First-principles data

Calculations on the Vac_In defect in CuInZrSe₃ (space group Cmcm) (under the most favorable growth conditions for the defect) with r²SCAN with HSE06 band edges yield a formation energy with Fermi level in mid gap of -0.27 eV.
Calculations on the Eu_La defect in RbLaW₂O₈ (rubidium lanthanum tungstate) (space group C2/m) (under the most favorable growth conditions for the defect) with r²SCAN with HSE06 band edges yield a formation energy with Fermi level in mid gap of 0.12 eV.
With r²SCAN with HSE06 band edges, we obtain for the Vac_Si defect in TiFeRuSi (space group F4̄3m) (under the most favorable growth conditions for the defect) (remark: further charges may be stable) a formation energy with Fermi level in mid gap of 2.85 eV.
With r²SCAN with HSE06 band edges, we obtain for the Cl_O defect in LiZn(CO₃)(OH) (space group Pmn2₁) (2a site, fractional coordinates 0, 0.53, 0.94, growth limit where the defect forms most readily) a formation energy with Fermi level in mid gap of 1.73 eV.
Calculations on the Li_Mg defect in MgCdSn₂As₄ (space group I4̄) (under the most favorable growth conditions for the defect) with r²SCAN+rVV10 with HSE06 band edges yield a formation energy with Fermi level in mid gap of 0.55 eV.
With r²SCAN with HSE06 band edges, we obtain for the Vac_Te defect in SrTe₃O₈ (space group P4₂/m) (Wyckoff 4j, (x, y, z) = (0.44, 0.22, 0), defect E_f minimized over growth conditions) (remark: further charges may be stable) a formation energy with Fermi level in mid gap of 4.38 eV.
Calculations on the N_S defect in SrSnS₃ (space group Pnma) (4c site (0.47, 0.25, 0.1), most favorable growth conditions for this defect) with r²SCAN with HSE06 band edges yield a formation energy with Fermi level in mid gap of 3.16 eV.
Calculations on the Sr_Ag defect in Ag₂CdSnSeS₃ (space group Cm) (under the most favorable growth conditions for the defect) with r²SCAN+rVV10 with HSE06 band edges yield a formation energy with Fermi level in mid gap of 1.10 eV.